First-principles data

[r2SCAN meta-GGA] ZrVO4 (P2/c, no. 13): unit cell volume (Z = 2) = 124.8 Å³
[r2SCAN meta-GGA] GaAlTiO5 (Amm2, no. 38): unit cell volume = 339.8 Å³, number of atoms in the cell = 32
[MACE-MPA-0 (machine-learned potential)] IrCo2NiGa4 (R-3m, no. 166): unit cell volume (hexagonal axes, 24 atoms) = 306.7 Å³
[r2SCAN meta-GGA] LiPdBe2 (Fm-3m, no. 225): unit cell volume (Z = 4) = 170.4 Å³